Computed values

TiHfSc₂N₄ (P2/m) was studied in DFT-r2SCAN, where its distance to the convex hull equals 27 meV per atom, its atomisation energy per atom equals 6.86 eV per atom, its electronic density of states at the Fermi level N(E_F) equals 0.28 per eV per atom, its unenhanced Sommerfeld coefficient γ equals 5.28 mJ/(mol K²), its theoretical density equals 7.08 g/cm^3 and its ΔE_f with SOC equals -2.080 eV per atom. Within DFT-r2SCAN, InHf₅ (Cmmm) is found to have a distance to the convex hull of 18 meV per atom, an atomisation energy per atom of 5.81 eV per atom, an electronic density of states at the Fermi level N(E_F) of 1.10 per eV per atom, an unenhanced Sommerfeld coefficient γ of 15.60 mJ/(mol K²), a theoretical density of 12.69 g/cm^3 and a ΔE_f with SOC of -0.105 eV per atom.